Computed values

Within r2SCAN+U, Mg2ZnNiO4 in P2/m is found to have a shear modulus of 108 GPa, a Young's modulus E of 271 GPa, a Poisson's coefficient ν of 0.25, a theoretical density of 5.25 g/cm³, a bulk modulus of 184 GPa and a universal anisotropy index A^U of 0.12.
A neutral Si interstitial in Y8Si3PTe4 in R-3m (32-atom cell) was studied in GGA-PBEsol, where its average DOS within approximately ±0.4 eV of the Fermi level equals 0.305 states/eV per atom.